Computed values

## Au2In (I4/mmm)
PET-OMAD-S (machine-learned potential) results
standard entropy at 298.15 K: 155.58 J/(mol K)

## HfRh4Zn2Ga (P4/mmm, No. 123)
r2SCAN results
energy above the ground-state hull: 0.0 meV per atom
energy of cohesion: 5.05 eV/atom
density of states at the Fermi energy: 0.20 per eV per atom
Sommerfeld constant without mass enhancement: 3.76 mJ/(mol K²)
ρ_calc: 11.56 g/cm³
energy of formation including the spin-orbit interaction: -0.810 eV/atom

## Sc2CrAl3 (P63/mmc)
r2SCAN results
energy above the ground-state hull: 0.0 meV per atom
energy of cohesion: 4.18 eV/atom
density of states at the Fermi energy: 0.31 per eV per atom
Sommerfeld constant without mass enhancement: 4.38 mJ/(mol K²)
ρ_calc: 3.44 g/cm³

## CaPdS2O (Cmcm, No. 63), with the lattice vectors of SrPdS2O
PBEsol+DMFT results
electronic specific heat coefficient: 7.675 mJ/(mol K²)

## CuNiCrO4 (Imma)
r2SCAN+U results
energy above the ground-state hull: 46 meV per atom
density of states at the Fermi energy: 0.30 per eV per atom
Sommerfeld constant without mass enhancement: 4.90 mJ/(mol K²)
ρ_calc: 5.66 g/cm³

## ordered Sc2Te2.5S0.5 (C2/m, No. 12)
r2SCAN+rVV10 results
energy above the ground-state hull: 108 meV per atom
energy of cohesion: 4.71 eV/atom
density of states at the Fermi energy: 0.19 per eV per atom
Sommerfeld constant without mass enhancement: 2.25 mJ/(mol K²)
ρ_calc: 5.11 g/cm³
energy of formation including the spin-orbit interaction: -1.458 eV/atom

## Ba2CuNi3P8 (P-4m2, No. 115)
PBEsol+DMFT results
electronic specific heat coefficient: 15.71 mJ/(mol K²)

## Ti4PtN2 (Cmcm, No. 63)
r2SCAN results
energy above the ground-state hull: 50 meV per atom
energy of cohesion: 6.33 eV/atom
density of states at the Fermi energy: 0.55 per eV per atom
Sommerfeld constant without mass enhancement: 9.10 mJ/(mol K²)
ρ_calc: 7.86 g/cm³
energy of formation including the spin-orbit interaction: -1.478 eV/atom